DFT results

orthorhombic CsP₄N₇ [Pnma] was studied in r2SCAN+rVV10, where its total magnetic moment equals 0.00 μB per formula unit.
TaNbW2S8 [Pmm2] was studied in r2SCAN+D4, where its total magnetic moment equals 0.00 μB per formula unit.
Within rev-vdW-DF2, L21 Ni₂NbAl is found to have a total magnetic moment of 0.00 μB per formula unit.
Within DFT (PBEsol), orthorhombic Co₆PtNi₅ [Immm] is found to have a total magnetic moment of 13.77 μB per formula unit.
tetragonal SrNi₂As₂ [P4/nmm] was studied in r2SCAN meta-GGA, where its total magnetic moment equals 0.00 μB per formula unit.
CaGa3AlThN6 [P1] was studied in DFT (PBEsol), where its total magnetic moment equals 0.00 μB per formula unit.
Within r2SCAN+rVV10, rhombohedral Y₂PF₂ [R-3m] is found to have a total magnetic moment of 0.00 μB per formula unit.
trigonal manganese ditelluride [P-3m1] was studied in r2SCAN+rVV10, where its total magnetic moment equals 3.15 μB per formula unit.
Within DFT (PBEsol), tetragonal Fe₂Co₄GePb [P4/mmm] (remark: another spin order may be lower) is found to have a total magnetic moment of 9.65 μB per formula unit.
Within r2SCAN meta-GGA, orthorhombic tungsten difluoride dioxide [Fmm2] is found to have a total magnetic moment of 0.00 μB per formula unit.
cubic Th₄Ge₃ [I-43d] was studied in r2SCAN meta-GGA, where its total magnetic moment equals 0.00 μB per formula unit.
Within r2SCAN meta-GGA, tetragonal BaCo₂Si₂ [I4/mmm] is found to have a total magnetic moment of 0.00 μB per formula unit.
tetragonal thallium indium ditelluride [P4₂/mmc] was studied in DFT (PBE), where its total magnetic moment equals 0.00 μB per formula unit.
Within DFT (PBEsol), tetragonal NaAcS₂ [I4₁/amd] is found to have a total magnetic moment of 0.00 μB per formula unit.
tetragonal LaNiBN [P4/nmm] was studied in r2SCAN meta-GGA, where its total magnetic moment equals 0.00 μB per formula unit.
Within r2SCAN+U, monoclinic MnIn₂CrO₇ [C2/m] is found to have a total magnetic moment of 5.00 μB per formula unit.
Within HSE06 hybrid DFT, K3InP2 [Ibam] is found to have a total magnetic moment of 0.00 μB per formula unit.
Within r2SCAN meta-GGA, monoclinic Li₄AgCl₅ [C2/m] is found to have a total magnetic moment of 0.00 μB per formula unit.
monoclinic Sr₃Ga₂CrO₈ [P2₁] was studied in r2SCAN meta-GGA, where its total magnetic moment equals 0.00 μB per formula unit.
hexagonal Pr₁₀Sb₃Te₃ [P-62m] was studied in r2SCAN+rVV10 (remark: 4f moments left out), where its total magnetic moment equals 0.00 μB per formula unit.
Within r2SCAN+rVV10, trigonal MoHg₇P₁₃ [P-3] (remark: the magnetic order is undecided) is found to have a total magnetic moment of 0.00 μB per formula unit.
Within AM05, rhombohedral Ce₂TeH₄ [R-3m] (remark: another spin order may be lower) is found to have a total magnetic moment of 2.00 μB per formula unit.
Within r2SCAN meta-GGA, tetragonal Zr₂SbO₂ [I4/mmm] is found to have a total magnetic moment of 0.00 μB per formula unit.
orthorhombic diselenium hexasulfide [Fddd] was studied in r2SCAN+rVV10, where its total magnetic moment equals 0.00 μB per formula unit.
A15 triniobium tin was studied in BEEF-vdW, where its total magnetic moment equals 0.00 μB per formula unit.
Within r2SCAN+rVV10, Th3Bi4 [I-43d] is found to have a total magnetic moment of 0.00 μB per formula unit.
HgP [R-3m] was studied in r2SCAN+rVV10, where its total magnetic moment equals 0.00 μB per formula unit.
Within r2SCAN meta-GGA, trigonal ZrTc₃Ga₂ [P-3m1] is found to have a total magnetic moment of 2.13 μB per formula unit.
orthorhombic Ni₃Fe₃Cu₂ [Cmmm] was studied in DFT (PBEsol) (remark: another spin order may be lower), where its total magnetic moment equals 9.95 μB per formula unit.
Within r2SCAN meta-GGA, ScTl3V2O8 [P-3m1] is found to have a total magnetic moment of 0.00 μB per formula unit.
Within r2SCAN+D4, hexagonal Ac₂PtBiSb [P-6m2] is found to have a total magnetic moment of 0.00 μB per formula unit.
Within r2SCAN+U, monoclinic NaCeSn₂Br₈ [P2/m] is found to have a total magnetic moment of 1.00 μB per formula unit.